Computed values

formula	symmetry	theory	unit cell volume (Z = 2) [Å³]
Sc₂CoAgGa₄	Amm2, #38	r2SCAN	263.2